Simulation summary

crystal	symmetry	system	method	energy of formation [eV per atom]
Cs2Mo3As3	P-6m2	no spin	r2SCAN+rVV10	-0.4
Cr2SeSCl2	Pmm2	-	r2SCAN+rVV10	-1.2
MgZnC	F-43m, no. 216	-	r²SCAN	0.3
NbVRuC	P-6m2, no. 187	-	PET-MAD-S 1.6 (machine-learned potential)	-0.4